DFT results

At the Monte Carlo on r2SCAN's valleys level, Na3AlP2 (space group Ibam) (bands: r2scan, direction: fastest, kelvin: 300, field: 100, length: 50) (remark: with couplings borrowed from higher states) shows an electron peak velocity v_peak of 0.92 10⁷ cm/s, an electric field to reach 90% of the maximum electron drift velocity of 190 kV/cm, an electron velocity roll-off from the peak field Ep to 2E_p of 18 %, a drift velocity of electrons in an electric field of 100 kV/cm of 0.50 10⁷ cm/s, a mean electron energy ⟨E⟩ (F = 100 kV/cm) of 0.056 eV and an electron ⟨v⟩ over the first 50 nm travelled at F = 100 kV/cm of 0.48 10⁷ cm/s.
At the ensemble Monte Carlo (on r2SCAN's valleys corrected by HSE06, with an input set by hand) level, MgHg2ZnSe4 (space group I-42m) (bands: hse06, direction: fastest, kelvin: 300, field: 100, length: 50, screening: 0.189) (remark: with an input chosen by hand) shows an electron peak velocity v_peak of 1.79 10⁷ cm/s, an electric field to reach 90% of the maximum electron drift velocity of 50 kV/cm, a field E_peak of maximum electron drift velocity of 65 kV/cm, an electron velocity roll-off from the peak field Ep to 2E_p of 29 %, a drift velocity of electrons in an electric field of 100 kV/cm of 1.50 10⁷ cm/s and a mean electron energy ⟨E⟩ (F = 100 kV/cm) of 0.866 eV.
According to ensemble Monte Carlo (on r2SCAN's valleys corrected by HSE06, with an input set by hand), Ga2Se5 (space group Pnn2) (bands: hse06, direction: fastest, kelvin: 300, field: 100, length: 50, height: 0.38) (remark: with an input chosen by hand) has an electron peak velocity v_peak of 0.73 10⁷ cm/s, an electric field to reach 90% of the maximum electron drift velocity of 82 kV/cm, a field E_peak of maximum electron drift velocity of 110 kV/cm, an electron velocity roll-off from the peak field Ep to 2E_p of 20 %, a drift velocity of electrons in an electric field of 100 kV/cm of 0.72 10⁷ cm/s and a mean electron energy ⟨E⟩ (F = 100 kV/cm) of 0.185 eV.
At the ensemble Monte Carlo (on r2SCAN's valleys corrected by HSE06, with an input set by hand) level, Hg3BeS4 (space group I-42m) (bands: hse06, direction: fastest, kelvin: 300, field: 100, length: 50, screening: 0.05) (remark: with an input chosen by hand) shows an electron peak velocity v_peak of 1.95 10⁷ cm/s, an electric field to reach 90% of the maximum electron drift velocity of 24 kV/cm, a field E_peak of maximum electron drift velocity of 33 kV/cm, an electron velocity roll-off from the peak field Ep to 2E_p of 29 %, a drift velocity of electrons in an electric field of 100 kV/cm of 1.08 10⁷ cm/s and a mean electron energy ⟨E⟩ (F = 100 kV/cm) of 1.090 eV.
According to ensemble Monte Carlo (on r2SCAN's valleys corrected by HSE06), Zn3Be2S5 (space group Cm) (bands: hse06, direction: fastest, kelvin: 300, field: 100, length: 50) has an electron peak velocity v_peak of 1.60 10⁷ cm/s, an electric field to reach 90% of the maximum electron drift velocity of 120 kV/cm, an electron velocity roll-off from the peak field Ep to 2E_p of 16 %, a drift velocity of electrons in an electric field of 100 kV/cm of 1.33 10⁷ cm/s, a mean electron energy ⟨E⟩ (F = 100 kV/cm) of 0.085 eV and an electron ⟨v⟩ over the first 50 nm travelled at F = 100 kV/cm of 1.27 10⁷ cm/s.